{"formula": "Ca3RhGa3Ge2", "sg": "P-62m", "xc": "DFT (r2SCAN)", "plasma frequency [eV]": 3.81, "rms Fermi velocity [×10⁵ m/s]": 4.11, "resistivity times mean free path [×10⁻¹⁶ Ω m²]": 16.7, "lowest plasma frequency [eV]": 3.23, "highest plasma frequency [eV]": 4.07, "resistivity times mean free path along best axis [×10⁻¹⁶ Ω m²]": 16.0}